First-principles data

anti-bixbyite Be3N2
functional: r²SCAN
cell volume: 534.4 Å³
number of formula units Z: 16

Ta5Cr (P4/mmm)
functional: MS-PBEl
cell volume (6 atoms): 100.2 Å³

Sc6CrBi2 intermetallic (P-62m, No. 189)
functional: r²SCAN
cell volume (Z = 1): 214.8 Å³

NiCu (C2/m)
functional: GGA-PBEsol
cell volume (8 atoms): 86.52 Å³

ScPt2In intermetallic (P4/mmm, No. 123)
functional: MS-PBEl
cell volume: 70.40 Å³
number of formula units Z: 1

K2WSe4 (potassium tungsten selenide) (Pnma, No. 62)
functional: r2SCAN+rVV10
cell volume (28 atoms): 862.4 Å³
volume per atom: 30.80 Å³

Ba-122 (BaFe2As2)
functional: GGA-PBE
remark: doubtful
cell volume: 199.1 Å³
number of atoms in the cell: 10

Ti5W3In2 intermetallic (P4/mmm, No. 123)
functional: r²SCAN
cell volume: 171.6 Å³
number of formula units Z: 1

Si-II
functional: GGA-PBEsol
cell volume: 60.21 Å³
number of atoms in the cell: 4

LiSm2MnS5 (Cmc21)
functional: r²SCAN
cell volume (36 atoms): 704.9 Å³
volume per atom: 19.58 Å³

Na2PH (I4mm, No. 107)
functional: PET-OMAD-S (machine-learned potential)
cell volume (Z = 2): 160.5 Å³

Ge2Sc2Te5 (R3m, No. 160)
functional: DFT-LDA
cell volume (hexagonal axes): 734.8 Å³
number of formula units Z: 3

IrPTe (Pmn21, No. 31)
functional: optB88-vdW
cell volume: 120.9 Å³
number of formula units Z: 2
volume per atom: 20.14 Å³

Ti3Ru2Cu intermetallic (P4/mmm, No. 123)
functional: GGA-PBEsol
cell volume: 84.49 Å³
number of formula units Z: 1

WMoSSe3 (P21/m, No. 11)
functional: GFN1-xTB (tight binding)
remark: doubtful: it relaxed to a cell whose proportions differ from the given one's by over 8%
cell volume: 225.6 Å³
number of formula units Z: 2

Co3B (cobalt boride) (I-42m, No. 121)
functional: MACE-MPA-0 (machine-learned potential)
cell volume: 298.1 Å³
number of atoms in the cell: 32

Ta4SiB4 (Immm, No. 71)
functional: r²SCAN
cell volume (18 atoms): 204.3 Å³

CaAuIn intermetallic (Pnma, No. 62)
functional: r2SCAN+D4
cell volume: 283.3 Å³
number of atoms in the cell: 12

Li4Pb3Ni3Nb2O16 (P1, No. 1)
functional: r2SCAN+U
cell volume (28 atoms): 339.1 Å³

Co3PtNi2 (P3m1)
functional: PET-OMat-S (machine-learned potential)
cell volume (Z = 1): 71.44 Å³
volume per atom: 11.91 Å³

Sr2CuInO3S (P4/nmm, No. 129)
functional: HSE
cell volume (16 atoms): 260.4 Å³

ordered Ga0.5Al0.5N (Pmc21, No. 26)
functional: r2SCANh
cell volume: 86.48 Å³
number of atoms in the cell: 8
volume per atom: 10.81 Å³

RhCdAuZn3 (I4/mmm)
functional: HSE
cell volume: 376.1 Å³
number of formula units Z: 4

Ga2AlP3 (Imm2)
functional: GGA-PBE
cell volume (Z = 2): 250.5 Å³

Nb3S4 (P63/m)
functional: r2SCAN+SOC
cell volume (14 atoms): 273.2 Å³

Mn3MoN4 (manganese molybdenum nitride) (R-3m, No. 166)
functional: r²SCAN
cell volume (hexagonal axes): 461.3 Å³
number of atoms in the cell: 48
volume per atom: 9.610 Å³

geikielite (MgTiO3)
functional: HSE
cell volume (hexagonal axes, Z = 6): 305.4 Å³

SnS2 (tin sulfide) (Fd-3m, No. 227)
functional: PBE+D3(BJ)
cell volume: 1129 Å³
number of formula units Z: 16

CoBeSi (P4/nmm)
functional: r²SCAN
cell volume: 65.76 Å³
number of formula units Z: 2

ScGe2BiTe5 (P3m1, No. 156)
functional: rev-vdW-DF2
cell volume: 267.5 Å³
number of formula units Z: 1

Li6WAs4 (lithium tungsten arsenide) (P63mc, No. 186)
functional: r²SCAN
cell volume: 422.0 Å³
number of formula units Z: 2
volume per atom: 19.18 Å³

ordered Hf0.5Zr0.5Co2 (F-43m, No. 216)
functional: HSE
cell volume (24 atoms): 315.4 Å³
volume per atom: 13.14 Å³